Calculated properties

F8In2SrTi (P2/m, #10) | HSE06 | calculated band gap 1.98 eV
CsAlSi3O8 (P-1) | r2SCAN | calculated band gap 5.74 eV
ordered Ta0.5Nb0.5Se2 (P-6m2, #187) | HSE06 | calculated band gap 0.00 eV
I6Tl3Y (C2, #5) | HSE06 | calculated band gap 3.27 eV
InVO4 (Cmcm) | BLYP | calculated band gap 2.62 eV
In2NiPd (Pmmm, #47), Pmmm-ordered | HSE12s | calculated band gap 0.00 eV
ordered CaMg0.5Zn2.5 (Cmcm, #63) | r2SCAN | calculated band gap 0.00 eV
ordered Ba0.875Sr0.125TiO3 (I4mm, #107) | GW (G0W0@r2SCAN) | calculated band gap 3.54 eV